Computed values

- Na2TeO4 (space group I4/mmm): SCAN+rVV10 (remark: doubtful: the cell isn't fully relaxed) volume of the conventional unit cell (Z = 2) 178.2 Å³